[r2SCAN] Ti2VSe4 (titanium vanadium selenide) [Cm, no. 8]: K/G = 1.54, compressional wave velocity = 4.76 km/s, v_t = 2.81 km/s, average elastic wave velocity v_m = 3.11 km/s, Debye temperature θ_D = 341 K, minimum lattice thermal conductivity κ_min = 0.78 W/mK
[r2SCAN] Sc2CrTeO8 [Cmmm, no. 65]: K/G = 2.07, compressional wave velocity = 8.14 km/s, v_t = 4.41 km/s, average elastic wave velocity v_m = 4.92 km/s, Debye temperature θ_D = 653 K, minimum lattice thermal conductivity κ_min = 1.9 W/mK
[r2SCAN] Mg2CrPt9 intermetallic [P4/mmm, no. 123] (remark: metallic, and in good metals electrons carry most of the heat): K/G = 2.37, compressional wave velocity = 4.42 km/s, v_t = 2.29 km/s, average elastic wave velocity v_m = 2.57 km/s, Debye temperature θ_D = 310 K, minimum lattice thermal conductivity κ_min = 0.82 W/mK
[r2SCAN] Ta4Nb3Pt [P4/mmm] (remark: metallic, and in good metals electrons carry most of the heat): K/G = 2.60, compressional wave velocity = 4.73 km/s, v_t = 2.39 km/s, average elastic wave velocity v_m = 2.68 km/s, Debye temperature θ_D = 307 K, minimum lattice thermal conductivity κ_min = 0.78 W/mK
[r2SCAN] AgCuF6 (silver copper fluoride) [P312, no. 149]: K/G = 2.00, compressional wave velocity = 5.00 km/s, v_t = 2.74 km/s, average elastic wave velocity v_m = 3.06 km/s, Debye temperature θ_D = 399 K, minimum lattice thermal conductivity κ_min = 1.1 W/mK
[r2SCAN] Y5Pd2Zn intermetallic [I4/mcm, no. 140] (remark: metallic, and in good metals electrons carry most of the heat): K/G = 4.03, compressional wave velocity = 3.70 km/s, v_t = 1.60 km/s, average elastic wave velocity v_m = 1.81 km/s, Debye temperature θ_D = 184 K, minimum lattice thermal conductivity κ_min = 0.45 W/mK
[r2SCAN] Pd3Tl2Se2 (palladium thallium selenide) [R-3m, no. 166] (remark: metallic, and in good metals electrons carry most of the heat): K/G = 2.95, compressional wave velocity = 2.82 km/s, v_t = 1.36 km/s, average elastic wave velocity v_m = 1.53 km/s, Debye temperature θ_D = 164 K, minimum lattice thermal conductivity κ_min = 0.40 W/mK
[r2SCAN] LaVO4 [P4/nbm]: K/G = 2.41, compressional wave velocity = 6.21 km/s, v_t = 3.21 km/s, average elastic wave velocity v_m = 3.59 km/s, Debye temperature θ_D = 451 K, minimum lattice thermal conductivity κ_min = 1.2 W/mK